P3221 SiO2(10-10) on R-3m Sr3V2O8(0001) by r2SCAN+rVV10 -> minimum interfacial distance 1.67 angstrom, interface dipole 4.90 eV
I4₁/amd YPO₄(110) covered by Pmmn Cu₃Al(100) by r2SCAN+rVV10 -> minimum interfacial distance 1.93 angstrom, interface dipole 0.80 eV
P4mm BaTiO₃(100) covered by Cmcm BaPd(010) by r2SCAN+rVV10 -> minimum interfacial distance 2.70 angstrom, interface dipole -2.05 eV
R-3 CaSnF₆(01-12) covered by Fm-3m Al(100) by r2SCAN+rVV10 -> minimum interfacial distance 1.91 angstrom, interface dipole 1.09 eV
P4/nmm PrOI(001) covered by Fm-3m Pb(111) by r2SCAN+rVV10 -> minimum interfacial distance 3.84 angstrom, interface dipole 0.249 eV
I-42d AgAlS₂(101) covered by I4/mmm In(101) by r2SCAN+rVV10 -> minimum interfacial distance 2.59 angstrom, interface dipole -0.98 eV
Fm-3m LaBi(100) on P4/nmm PbClF(001) by r2SCAN+rVV10 -> minimum interfacial distance 3.09 angstrom, interface dipole -0.381 eV